CuAu-ordered InGaP2 (P-4m2) | PBEsol | unit cell volume: 90.66 Å³ | number of atoms in the cell: 4
Ta4NbMo7 (I4/mmm, #139) | PBEsol | unit cell volume: 387.2 Å³ | number of formula units Z: 2